Calculated properties

Al2Fe3Si [P-3m1] by WC => energy of formation -0.46 eV/atom